DFT results

| Compound | Symmetry | Case | Method | Remark | Result |
|---|---|---|---|---|---|
| bilayer ZnSeO$_3$(H$_2$O) | - | - | r2SCAN+rVV10 | - | work of separation 0.25 J/m²; interfacial shear stiffness 30.8 GPa/nm; spacing between the closest atomic planes of the two layers 2.533 Å |
| GaNaRb$_2$Sb$_2$ | Ibam | - | r2SCAN+rVV10 | - | elastic shear modulus 11.3 GPa; elastic modulus 28.6 GPa; Poisson's ratio 0.27; crystallographic density D$_x$ 4.12 g/cc; modulus of hydrostatic compression 20.3 GPa; universal anisotropy 0.70 |
| InSiSe$_3$ | P$\bar{3}$1m | - | r2SCAN + SOC | - | a-axis electrical conductivity per relaxation time σ/τ of the undoped material at 900 K 0.0039 ×10¹⁸ per Ω m s; intrinsic c-axis conductivity normalised by the relaxation time τ at 900 K 0.0036 ×10¹⁸ per Ω m s |
| RhNiMgSc | P4mm | - | r2SCAN | - | electric field gradient V$_{zz}$ at Rh -0.83 ×10²¹ V/m²; Rh-site field-gradient asymmetry parameter 0.00 |
| NbCu$_3$Se$_3$S | R3m | - | r2SCAN | - | phonon free energy at 50 K 31 meV/atom; phonon free energy at 100 K 27 meV/atom; phonon free energy at 200 K 7 meV/atom; phonon free energy at 298 K -23 meV/atom; phonon free energy at 600 K -160 meV/atom; phonon free energy at 1000 K -400 meV/atom |
| In$_4$NAs$_2$Bi | P3m1 | - | PBEsol | - | lowest ω$_{opt}$(Γ) (< 0 if imaginary) 17.99 cm^-1 |
| (H3O)Fe(AsF6)2F | Pnma | - | r2SCAN+U+rVV10 | - | E$_{hull}$ 28 meV/atom; crystallographic density D$_x$ 3.45 g/cc |
| Sc2O3 | R-3c | temperature: 900, bands: hse06, carriers: electrons, doping: 19 | AMSET without the carriers' screening of phonons (r2SCAN's bands fitted to HSE06's, with spin-orbit coupling) | - | AMSET thermopower at n = 10¹⁹ cm⁻³ and T = 900 K -637 μV K⁻¹; (S²σ)_max (n-type, T = 900 K, AMSET) 7.0 μW/(cm K²); AMSET-calculated best-axis power factor (PF) at 900 K, maximized over electron concentration 8.9 μW/(cm K²); AMSET n-type PF_best/PF_worst at 900 K and the optimal doping for the best axis 2.8; maximum n-type thermoelectric figure of merit at 900 K for an assumed κ$_L$ 0.56 |
| CaF2 | Fm-3m | La on Ca's site next to interstitial H | HSE06 | the host may rearrange around La_Ca–H_i(-2); shallow levels aren't counted | most negative thermodynamically stable charge state -2 e |
| Bi2IrO6 | Pc, #7 | evaluated at temperature T = 300 K | r2SCAN | - | median group velocity v$_g$ of the heat carriers in the direction of maximum thermal conductivity 1.5 km/s; τ$_{median}$ of heat carriers along the axis of largest κ 2.5 ps |
| ZnPbP$_2$O$_7$ | P2$_1$/c | - | r2SCAN | - | P 3p PDOS per atom integrated over occupied states 1.1; DOS-weighted average of E − E$_{VBM}$ over occupied P 3p states -5.52 eV; O 2p PDOS per atom integrated over occupied states 5.1; DOS-weighted average of E − E$_{VBM}$ over occupied O 2p states -3.17 eV |
| Ga$_4$InAg$_8$ | C2/m | - | r2SCAN | - | PDOS(E$_F$) of silver 4d orbitals per eV per atom of Ag 0.063; PDOS(E$_F$) of indium 5s orbitals per eV per atom of In 0.15; PDOS(E$_F$) of indium 5p orbitals per eV per atom of In 0.33; PDOS(E$_F$) of gallium 4s orbitals per eV per atom of Ga 0.14; PDOS(E$_F$) of gallium 4p orbitals per eV per atom of Ga 0.45 |
| SbTeSe3 | P21/m | at 4.5 GPa | HSE06 | - | density of states within about 0.2 eV of the Fermi energy 0.121 states/eV per atom |
| RhBa$_4$I$_4$ | C2/m | - | r2SCAN+rVV10 | - | mean Bader atomic volume of barium 30.3 Å3; mean Bader atomic volume of rhodium 43.4 Å3; mean Bader atomic volume of iodine 55.6 Å3 |
| BiZnBaAs | I4/mmm | - | r2SCAN+rVV10 | - | elastic shear modulus 28.7 GPa; elastic modulus 71.5 GPa; Poisson's ratio 0.24; crystallographic density D$_x$ 7.19 g/cc; modulus of hydrostatic compression 45.8 GPa; universal anisotropy 0.35 |
| Sr$_8$Si$_{11}$ | Imm2 | - | r2SCAN | - | ρλ product along the least favorable axis 116 ×10⁻¹⁶ Ω m² |